La2SiAt2 [P-3m1, No. 164]
functional: r2SCAN+rVV10
monolayer IP: 4.93 eV
electron affinity (EA) of a single layer: 4.41 eV
single-layer thickness (outermost atoms, center to center): 7.72 Å
single-layer strain on separation from the parent crystal: 0.0 %
bulk interlayer spacing: 11.18 Å
shortest interlayer contact distance d_min: 4.32 Å

Ag6Te2Se [C2/c, No. 15]
functional: r2SCAN+rVV10
monolayer IP: 4.92 eV
electron affinity (EA) of a single layer: 4.75 eV
single-layer thickness (outermost atoms, center to center): 4.60 Å
bulk interlayer spacing: 6.91 Å
shortest interlayer contact distance d_min: 3.31 Å

InAuTe2 [Pbcn, No. 60]
functional: r2SCAN+rVV10
monolayer IP: 5.89 eV
electron affinity (EA) of a single layer: 4.01 eV
single-layer thickness (outermost atoms, center to center): 3.87 Å
bulk interlayer spacing: 6.49 Å
shortest interlayer contact distance d_min: 3.50 Å